Simulation summary

When the InₓGa₁₋ₓAs (x = 0.0625)/AlₓGa₁₋ₓAs (x = 0.9375) interface on a (110) GaAs substrate is calculated with HSE06+SOC, the ΔEc (Al₀.₉₃₇₅Ga₀.₀₆₂₅As relative to In₀.₀₆₂₅Ga₀.₉₃₇₅As) is 0.185 eV, the ΔEv (In₀.₀₆₂₅Ga₀.₉₃₇₅As relative to Al₀.₉₃₇₅Ga₀.₀₆₂₅As) is 0.576 eV, the calculated band gap Eg of In₀.₀₆₂₅Ga₀.₉₃₇₅As is 1.203 eV and the calculated band gap Eg of Al₀.₉₃₇₅Ga₀.₀₆₂₅As is 1.964 eV.
We ran a dielectric-dependent hybrid+SOC on the SrₓPb₁₋ₓHfO₃ (x = 0.5)/LaₓY₁₋ₓScO₃ (x = 0.5) interface on a (001) KNbO₃ substrate (remark: this method failed a lab check: barrier for electrons) and found that its ΔEc (La₀.₅Y₀.₅ScO₃ relative to Sr₀.₅Pb₀.₅HfO₃) is 1.835 eV.
We ran HSE06+SOC on the In₀.₅₆₂₅Al₀.₄₃₇₅As₀.₉₃₇₅P₀.₀₆₂₅/Zn₀.₈₇₅Mg₀.₁₂₅S₀.₃₇₅Te₀.₆₂₅ interface on a (110) InAs₀.₃₁₂₅P₀.₆₈₇₅ substrate (remark: this method failed a lab check: barrier for electrons) and found that its ΔEc (Zn₀.₈₇₅Mg₀.₁₂₅S₀.₃₇₅Te₀.₆₂₅ relative to In₀.₅₆₂₅Al₀.₄₃₇₅As₀.₉₃₇₅P₀.₀₆₂₅) is 0.382 eV.
We ran HSE06+SOC on the InₓGa₁₋ₓP (x = 0.3125)/AlₓGa₁₋ₓP (x = 0.0625) interface on a (001) Al₀.₃₁₂₅Ga₀.₆₈₇₅P substrate and found that its ΔEc (Al₀.₀₆₂₅Ga₀.₉₃₇₅P relative to In₀.₃₁₂₅Ga₀.₆₈₇₅P) is 0.035 eV, its ΔEv (In₀.₃₁₂₅Ga₀.₆₈₇₅P relative to Al₀.₀₆₂₅Ga₀.₉₃₇₅P) is 0.183 eV, its calculated band gap Eg of In₀.₃₁₂₅Ga₀.₆₈₇₅P is 1.995 eV and its calculated band gap Eg of Al₀.₀₆₂₅Ga₀.₉₃₇₅P is 2.213 eV.
We ran HSE06+SOC on In0.625Ga0.375As0.375Sb0.625/In0.625Al0.3125Ga0.0625Sb on In0.375Al0.625Sb(001) (remark: a layer has next to no gap) and found that its ΔEc (In₀.₆₂₅Al₀.₃₁₂₅Ga₀.₀₆₂₅Sb relative to In₀.₆₂₅Ga₀.₃₇₅As₀.₃₇₅Sb₀.₆₂₅) is 0.730 eV, its ΔEv (In₀.₆₂₅Ga₀.₃₇₅As₀.₃₇₅Sb₀.₆₂₅ relative to In₀.₆₂₅Al₀.₃₁₂₅Ga₀.₀₆₂₅Sb) is -0.0203 eV, its calculated band gap Eg of In₀.₆₂₅Ga₀.₃₇₅As₀.₃₇₅Sb₀.₆₂₅ is -0.0349 eV and its calculated band gap Eg of In₀.₆₂₅Al₀.₃₁₂₅Ga₀.₀₆₂₅Sb is 0.675 eV.
We ran HSE06+SOC on the Hg₀.₃₁₂₅Zn₀.₃₇₅Cd₀.₃₁₂₅S/Ge interface on a (110) GaAs substrate (remark: this method failed a lab check: barrier for electrons) and found that its ΔEc (Ge relative to Hg₀.₃₁₂₅Zn₀.₃₇₅Cd₀.₃₁₂₅S) is 0.530 eV.
We ran HSE06+SOC on the InₓGa₁₋ₓAs (x = 0.4375)/In₀.₈₇₅Ga₀.₁₂₅As₀.₃₇₅P₀.₆₂₅ interface on a (001) InP substrate and found that its ΔEc (In₀.₈₇₅Ga₀.₁₂₅As₀.₃₇₅P₀.₆₂₅ relative to In₀.₄₃₇₅Ga₀.₅₆₂₅As) is 0.109 eV, its ΔEv (In₀.₄₃₇₅Ga₀.₅₆₂₅As relative to In₀.₈₇₅Ga₀.₁₂₅As₀.₃₇₅P₀.₆₂₅) is 0.248 eV, its calculated band gap Eg of In₀.₄₃₇₅Ga₀.₅₆₂₅As is 0.627 eV and its calculated band gap Eg of In₀.₈₇₅Ga₀.₁₂₅As₀.₃₇₅P₀.₆₂₅ is 0.985 eV.
When the AlₓGa₁₋ₓN (x = 0.4375)/In₀.₁₂₅Al₀.₃₇₅Ga₀.₅N interface on a (0001) GaN substrate is calculated with HSE06+SOC, the ΔEc (In₀.₁₂₅Al₀.₃₇₅Ga₀.₅N relative to Al₀.₄₃₇₅Ga₀.₅₆₂₅N) is -0.455 eV, the calculated band gap Eg of Al₀.₄₃₇₅Ga₀.₅₆₂₅N is 4.003 eV and the calculated band gap Eg of In₀.₁₂₅Al₀.₃₇₅Ga₀.₅N is 3.254 eV.